Computed values

tetragonal Ti2FeCoIr2In2 (P-4m2) was studied in r2SCAN, where its energy above the convex hull equals 113 meV/atom, its crystal binding energy relative to isolated atoms equals 5.16 eV/atom, its electronic DOS g(EF) equals 0.45 per eV per atom, its bare linear specific-heat coefficient γb equals 8.56 mJ/(mol K²), its ρ equals 11.25 g/cm³ and its formation energy E_f calculated with spin–orbit coupling (SOC) equals -0.433 eV/atom.
orthorhombic Ba2Sr (Immm) was studied in r2SCAN, where its energy above the convex hull equals 22 meV/atom, its crystal binding energy relative to isolated atoms equals 1.95 eV/atom, its electronic DOS g(EF) equals 0.81 per eV per atom, its bare linear specific-heat coefficient γb equals 5.70 mJ/(mol K²) and its ρ equals 3.16 g/cm³.